1. In7AlAs8 (F-43m), Si on Al's site, in the growth that favours it most: r²SCAN+rVV10 with HSE06 band edges energy of formation for net charge +1 with the electron chemical potential at the VBM -0.13 eV, energy of formation for net charge 0 with the electron chemical potential at the VBM 0.56 eV